Calculated properties

According to PBEsol+U, Cu2Sr3O5 [Immm, No. 71] has a highest polar longitudinal frequency of 569 cm-1.